r²SCAN gives MgNbRuRh (space group F-43m) an unscreened plasma frequency of 1.78 eV, an rms electron group velocity at E_F of 4.10 ×10⁵ m/s and a λ × ρ_0 of 68.2 ×10⁻¹⁶ Ω m².
r²SCAN gives yttrium ruthenium germanide (YRuGe2) (space group P21/m, monoclinic) a CIE L* of 73, an a* (CIELAB colour) of 1, a b* value of 2 and a C* of 2.
r²SCAN predicts that iron cobalt boride (FeCo2B) (space group Pnma, orthorhombic) has a D(E_F) of 0.59 per eV per atom.
r²SCAN gives strontium tin iridium oxide (SrSnIrO6) (space group P-31c, trigonal) a minimum Ir–O interatomic distance of 1.93 Å, a minimum Sn–O interatomic distance of 2.07 Å and a minimum Sr–O interatomic distance of 2.54 Å.
r²SCAN+rVV10 gives rubidium sodium indium bromide (RbNaIn2Br8) (space group I-4m2, tetragonal) a valence-band hole effective mass within the ab plane of 9.0 m_e and an effective mass of holes in the c direction of 2.7 m_e.
HSE gives barium tin germanide (Ba4Sn3Ge9) (space group Cm, monoclinic) (uniaxially strained by -1.6% along [001]) a calculated band gap of 0.00 eV.
r²SCAN+U gives SrFe(SeO4)2 (space group P-1, triclinic) an elastic constant C24 of 11.0 GPa, an elastic constant C25 of -2.5 GPa, an elastic constant C26 of 1.4 GPa, an elastic constant C34 of -0.2 GPa, an elastic constant C35 of -0.2 GPa and an elastic constant C36 of 0.4 GPa.
HSE06 with spin–orbit coupling predicts that n-type conduction in orthorhombic calcium titanate (space group Pnma, orthorhombic) has a maximum PF/τ at 300 K of 29 ×10¹⁰ W/(m K² s), a maximum PF/τ at 600 K of 69 ×10¹⁰ W/(m K² s) and a maximum PF/τ at 900 K of 100 ×10¹⁰ W/(m K² s).
r²SCAN gives intermetallic Ti2PdPt (space group P4/mmm, tetragonal) a mean-field transition temperature T_MF of 346 K and a magnon bandwidth of 624 meV.
r²SCAN with HSE06 band edges predicts that a Ga monovacancy in LiGaSi2O6 clinopyroxene (space group C2/c, monoclinic) (remark: The perfect crystal gains by a distortion that a defect or a carrier set off in another calculation, so it is probably unstable at 0 K, and these numbers are for the undistorted form) has a number of unpaired electrons in the +1 charge state of 0.00, a number of unpaired electrons in the -2 charge state of 1 and a number of unpaired electrons in the -3 charge state of 0.00.
r²SCAN+rVV10 predicts that La4PSe3 (space group Cmmm, orthorhombic) has a La 5d PDOS at E_F (states/eV/La atom) of 0.69, a La 4f PDOS at E_F (states/eV/La atom) of 0.14, a P 3p PDOS at E_F (states/eV/P atom) of 0.058 and a Se 4p PDOS at E_F (states/eV/Se atom) of 0.061.
r²SCAN+rVV10 gives EuHgGeSe4 (space group Ama2, orthorhombic) a magnetization M of 0.00 μB/atom.
HSE predicts that wadeite-type Rb2HfSi3O9 has a calculated minimum vertical gap between the valence and conduction bands of 6.97 eV.
r²SCAN+rVV10 predicts that francium thallium lanthanum iodide (Fr2TlLaI6) (space group Fm-3m, cubic) has a ΔE_f of -1.51 eV/atom.
HSE predicts that Cs2RbAuC4N4 (space group Cc, monoclinic) has an average volume per atom of 25.5 Å3/atom.
r²SCAN with spin–orbit coupling predicts that lanthanum manganese rhodium oxide (LaMn3Rh4O12) (space group Im-3, cubic) has a manganese orbital moment m_orb for S ∥ a of -0.005 μB.
r²SCAN gives K3NO4 (potassium orthonitrate) (space group Pnma, orthorhombic) an E above hull of 0.0 meV/atom, a cohesive energy E_c of 3.50 eV/atom and a mass per unit volume of 2.65 g cm⁻³.
HSE gives F on O's site in amorphous Ta2O5 (remark: this method failed its lab check; a learned potential made the glass; the carrier often lies away from the defect) a standard deviation of the (0/-1) charge transition level above the VBM across sites of 0.16 eV and a standard deviation of the (+1/-1) charge transition level above the VBM across sites of 0.10 eV.
r²SCAN+rVV10 gives Sr4AsS2Cl (space group I4/mmm, tetragonal) an energy spacing of the two uppermost valence bands of 0.00 eV.
r²SCAN+rVV10 with HSE06 band edges predicts that an As-for-S substitution in BS2 (boron disulfide) (space group P21/c, monoclinic) (4e site, x = 0.39, y = 0.74, z = 0.78, in the growth limit that most favours the defect) has a defect formation energy of the +1 charge state for E_F at the valence band edge of 0.70 eV, a defect formation energy of the 0 charge state for E_F at the valence band edge of 1.22 eV and a defect formation energy of the -1 charge state for E_F at the valence band edge of 3.36 eV.
MACE-MPA-0+D3(BJ) (machine-learned potential) predicts that Cd3Zn2SSe4 (space group R3m, rhombohedral) has a G_H of 15.15 GPa, a VRH Young's modulus of 41.55 GPa, a stiffness matrix element C11 of 78.49 GPa, a stiffness matrix element C12 of 41.08 GPa, a stiffness matrix element C13 of 37.69 GPa and a stiffness matrix element C33 of 94.54 GPa.
r²SCAN predicts that lithium barium titanium sulfide (Li2BaTiS4) (space group I-42m, tetragonal) has a ΔE_f of -1.77 eV/atom.
HSE predicts that a (100)-oriented surface of AuGeP (space group C2, monoclinic) (top layer P, then Ge, from the bulk band edges) has an E_vac − E_CBM of 4.57 eV.
HSE predicts that CdMg3O4 (space group R3m) has a calculated band gap of 2.60 eV.